Simulation summary

| Compound | Symmetry | Functional | Remark | Result |
|---|---|---|---|---|
| Ga2O2(SeO3) | P-1, No. 2 | r²SCAN+rVV10 | - | unit cell volume 402.2 Å³; number of atoms in the cell 32 |
| high-pressure delta-vanadium pentoxide | - | DFT (PBEsol) | - | unit cell volume 283.4 Å³; number of formula units Z 4 |
| MoSnO4 | P213, No. 198 | r²SCAN+rVV10 | - | unit cell volume 373.1 Å³; number of atoms in the cell 24 |
| SrPtSn3 | Fmm2, No. 42 | BEEF-vdW | - | unit cell volume (20 atoms) 553.9 Å³ |
| Ag2CoSiO4 | I-42m | SevenNet-0 (machine-learned potential) | - | unit cell volume (Z = 2) 214.4 Å³ |
| CaAgBi | F-43m, No. 216 | PET-OMAD-S (machine-learned potential) | - | unit cell volume (12 atoms) 323.0 Å³ |
| BaHfP2 | R-3m, No. 166 | DFT (PBEsol) | - | unit cell volume (hexagonal axes) 284.7 Å³; number of formula units Z 3; volume per atom 23.73 Å³ |
| CO2 | Cmce | r²SCAN+rVV10 | - | unit cell volume 161.6 Å³; number of formula units Z 4 |
| In2Al2PSb2As | C2, No. 5 | DFT (r2SCAN) | - | unit cell volume 446.2 Å³; number of atoms in the cell 16 |
| CdI2-type platinum diselenide | - | PBE+D3(BJ) | - | unit cell volume 59.39 Å³; number of atoms in the cell 3 |
| LaWO3 | R-3c, No. 167 | DFT (r2SCAN) | - | unit cell volume (hexagonal axes) 390.3 Å³; number of atoms in the cell 30; volume per atom 13.01 Å³ |
| BaLaMnFeO6 | F-43m, No. 216 | DFT (r2SCAN) | - | unit cell volume (40 atoms) 477.6 Å³ |
| Ni7Ge | Fm-3m, No. 225 | HSE12 | doubtful | unit cell volume (32 atoms) 362.5 Å³ |
| Pt2NiIn | P4/mmm | DFT (r2SCAN) | - | unit cell volume (Z = 1) 60.68 Å³; volume per atom 15.17 Å³ |
| NbWMo4 | P3m1, No. 156 | DFT (r2SCAN) | - | unit cell volume 96.10 Å³; number of formula units Z 1 |
| ZrW2N3 | R32, No. 155 | DFT (r2SCAN) | - | unit cell volume (hexagonal axes, 36 atoms) 387.5 Å³; volume per atom 10.76 Å³ |
| HfPS | P4/nmm | SG4 | - | unit cell volume 95.33 Å³; number of formula units Z 2 |
| As2O3 (arsenic trioxide) | P321, No. 150 | HSE06+D3 | - | unit cell volume 88.40 Å³; number of atoms in the cell 5 |
| HfTiSi | P4/nmm | PET-OMat-S (machine-learned potential) | - | unit cell volume 103.6 Å³; number of atoms in the cell 6 |
| Li3Tl3PdO8 | R-3m, No. 166 | DFT (r2SCAN) | - | unit cell volume (hexagonal axes, Z = 3) 547.2 Å³ |
| Ba2Fe3O6(O2) | C2 | r²SCAN+U | - | unit cell volume 972.4 Å³; number of atoms in the cell 52; volume per atom 18.70 Å³ |
| BaMgC2O6 | R-3, No. 148 | DFT (PBEsol) | - | unit cell volume (hexagonal axes) 364.1 Å³; number of atoms in the cell 30 |
| BaN2 (barium pernitride) | I4/mmm, No. 139 | PET-OMAD-S (machine-learned potential) | - | unit cell volume 107.6 Å³; number of formula units Z 2 |
| HgZn3S3Se | P3m1, No. 156 | MACE-MPA-0 (machine-learned potential) | - | unit cell volume 181.8 Å³; number of atoms in the cell 8 |
| A-site-ordered perovskite calcium copper ruthenate | - | DFT (r2SCAN) | - | unit cell volume (Z = 2) 407.2 Å³ |
| Mo2AsP | Imm2, No. 44 | LAK | - | unit cell volume (8 atoms) 125.8 Å³ |
| cubic spinel cadmium chromite | - | DFT (r2SCAN) | - | unit cell volume 638.4 Å³; number of formula units Z 8 |
| C | R-3m | r²SCAN+rVV10 | - | unit cell volume (hexagonal axes) 107.6 Å³; number of atoms in the cell 12 |
| LaPt2Zn2 | I4/mmm, No. 139 | MACE-MPA-0 (machine-learned potential) | - | unit cell volume (10 atoms) 197.9 Å³ |
| FeInHf2O6 | P-1, No. 2 | r²SCAN+U | - | unit cell volume (Z = 4) 549.2 Å³ |
| Sc5AuS8 | F-43m, No. 216 | r²SCAN+SOC | - | unit cell volume (56 atoms) 1223 Å³ |
| Li4CuNCl2 | Immm, No. 71 | DFT (r2SCAN) | - | unit cell volume 249.1 Å³; number of formula units Z 2 |